PSbTi2 [R3m] / r2SCAN meta-GGA / permittivity at 633 nm (ε1) 3.4 / permittivity at 633 nm (ε2) 18
Sr-Au-Ga compound Sr2Au6Ga3 [R-3c] / r2SCAN meta-GGA / permittivity at 633 nm (ε1) -9.0 / permittivity at 633 nm (ε2) 20